First-principles data

| Compound | Space group | System | Functional | Remark | Result |
|---|---|---|---|---|---|
| hexagonal Mg3W2Mo3N10 | P63/mmc | - | HSE06 hybrid DFT | - | calculated energy gap 0.84 eV |
| P4Se5 | Pna21 | (110) surface | r2SCAN+D4 | - | E_surf 0.15 J/m2 |
| tetragonal IrCuAl3 | I4mm | - | r2SCAN meta-GGA | - | D(E) averaged from about 0.2 eV below to about 0.2 eV above E_F 0.296 states/eV per atom |
| tetragonal Ni2IrAu | P4/mmm | - | r2SCAN meta-GGA | - | calculated band gap including spin-orbit coupling 0.00 eV |
| ekanite (Ca2ThSi8O20) | - | self-trapped electron | r2SCAN meta-GGA | no self-trapped carrier was found | trapping energy 0.00 eV |
| trigonal germanium ditelluride | P-3m1 | - | r2SCAN+rVV10 | - | volumetric mass density 6.69 g/cm3; E_compound − E_competing phases 98 meV atom⁻¹; cohesive energy (E_coh) 2.97 eV per atom; D(E_F) 0.50 per eV per atom |
| monoclinic RbAgAu2Se2 | C2/m | - | DFT (PBEsol) | - | bulk modulus K 15 GPa |
| triclinic Ga7AlO12 (0 0 1) | P-1 | O termination above 2 Ga, O and O, from the bulk band edges | HSE06 hybrid DFT | - | surface ionization potential 8.24 eV |
| CmAs | - | (001) film, about 12 Å thick, with Y for the outermost Cm | r2SCAN meta-GGA | - | D(E) averaged from about 0.2 eV below to about 0.2 eV above E_F 0.060 states/eV per atom; spin polarization near E_F 68.94 %; largest atomic spin magnetic moment 6.561 μB |
| tetragonal Pt5GaP | P4/mmm | on the lattice of Pt5SnP | HSE06 hybrid DFT | - | D(E) averaged from about 0.2 eV below to about 0.2 eV above E_F 0.124 states/eV per atom |
| tetragonal MgCdGe2As4 | I-4 | - | r2SCAN and r2SCAN+rVV10 | signs depend on the cell's orientation | r63^ion 0.89 pm/V; r41^ion 0.81 pm/V; r13^ion 0.00 pm/V; r51^ion -0.01 pm/V |
| tetragonal SrYGa4 | I-4m2 | - | r2SCAN+SOC | - | D(E) averaged from about 0.2 eV below to about 0.2 eV above E_F 0.523 states/eV per atom |
| orthorhombic VIrPd2 | Ama2 | - | r2SCAN meta-GGA | - | principal component of the electric field gradient at the vanadium site 2.00 ×10²¹ V/m²; asymmetry parameter η of the V EFG tensor 0.15; V quadrupolar coupling magnitude 2.51 MHz; highest V NQR frequency 0.537 MHz |
| zincblende cobalt mononitride | - | - | r2SCAN meta-GGA | - | d ln M/d ln V 4.47; incompressibility K 197 GPa |
| monoclinic ZrMoS4 | Pm | +3% biaxial strain in the (001) plane, other dimensions held | r2SCAN+D3(BJ) | - | lowest optical-branch frequency at the BZ center (negative for an imaginary mode) 102.8 cm^-1 |
| trigonal In6PAs2Sb3 | P3m1 | S_P center, 1 in 4 | r2SCAN meta-GGA | - | lattice parameter a 4.481 Å; lattice constant c 21.77 Å; mean dopant–neighbour distance over the 4 closest atoms 2.754 Å; ΔV/V (per-atom volumes) 0.672 % |
| monoclinic Tl2CdUS4 | P2/m | - | r2SCAN+rVV10 | - | average electron effective mass 1.80 m₀ |
| monoclinic Zr2CO | C2/c | - | r2SCAN meta-GGA | - | formation energy per atom -1.95 eV per atom |
| cubic CaTe2 | Pa-3 | As_Te center | DD-RSH-CAM | - | charge-state transition level (+/3+) referenced to the VBM 0.27 eV; charge-state transition level (+/3+) under the CBM 2.70 eV; charge-state transition level (0/+) referenced to the VBM 1.21 eV; charge-state transition level (0/+) under the CBM 1.75 eV; charge-state transition level (-/0) referenced to the VBM 1.33 eV; charge-state transition level (-/0) under the CBM 1.64 eV |
| trigonal Ta2TiC3 | P-3m1 | - | HSE12 | - | D(E) averaged from about 0.4 eV below to about 0.4 eV above E_F 0.239 states/eV per atom |
| orthorhombic SrAg2SiS4 | I222 | H_i center, in the growth that favours it most | r2SCAN with HSE06 band edges | - | formation energy at the VBM for charge state +1 1.53 eV; formation energy at the VBM for charge state 0 2.15 eV; formation energy at the VBM for charge state -1 2.37 eV |
| orthorhombic BaSrBr2I2 | Imma | - | r2SCAN meta-GGA | - | mean atomic volume 37.2 A^3/atom |
| tetragonal LiLa2AgO2S2 | P-4m2 | - | r2SCAN meta-GGA | - | formation energy relative to the convex hull 1 meV atom⁻¹; cohesive energy (E_coh) 5.46 eV per atom; volumetric mass density 5.55 g/cm3 |
| orthorhombic Ba2Au3Ge | Pmm2 | neutral V_Au center (next to 1 Au and 2 Ge), 24-atom cell | HSE06 hybrid DFT | - | D(E) averaged from about 0.4 eV below to about 0.4 eV above E_F 0.457 states/eV per atom |
| orthorhombic SrMgZn2F8 | Cmmm | - | r2SCAN meta-GGA | - | Bader volume averaged over Sr sites 16.3 Å3; Bader volume averaged over Mg sites 4.6 Å3; Bader volume averaged over Zn sites 9.2 Å3; Bader volume averaged over F sites 14.6 Å3 |
| orthorhombic MgCrN2 | Pna21 | - | r2SCAN meta-GGA | - | volumetric mass density 3.72 g/cm3; cohesive energy (E_coh) 4.51 eV per atom; D(E_F) 0.106 per eV per atom |
| orthorhombic yttrium fluoride | - | V_Y migration, -3 charge state | RPA+ on HSE06's orbitals | not checked against measurements | E_mig for a single NN jump of 3.59 Å 2.88 eV |
| monoclinic Ga4P2AsSb | Pm | neutral Sb_As center, 32-atom cell, from the pure elements | HSE06 hybrid DFT | doubtful: it includes the strain energy of another functional's geometry | E_form 0.70 eV |
| tetragonal CaAu2Si2 (1 0 1) | I4/mmm | - | DFT (PBEsol) | - | E_surf 1.01 J/m2 |
| trigonal Mo3Fe8Ir | P3m1 | - | r2SCAN meta-GGA | - | modulus of elasticity in shear 84.0 GPa; Young's modulus (Y) 220 GPa; Poisson's ratio ν 0.31; volumetric mass density 10 g/cm3; incompressibility K 193 GPa; universal elastic anisotropy (A_U) 0.12 |
| monoclinic V5Te8 | C2/m | - | r2SCAN+rVV10 | - | elastic stiffness constant C44 39.3 GPa; elastic stiffness constant C55 39.2 GPa; elastic stiffness constant C66 40.7 GPa; elastic stiffness constant C15 -0.9 GPa; elastic stiffness constant C25 -5.5 GPa; elastic stiffness constant C35 6.0 GPa |
| monoclinic Pd2Pt3Cu4 | C2/m | - | r2SCAN meta-GGA | - | Bader partial charge averaged over Pd sites -0.10 e; Bader partial charge averaged over Pt sites -0.40 e; Bader partial charge averaged over Cu sites 0.35 e |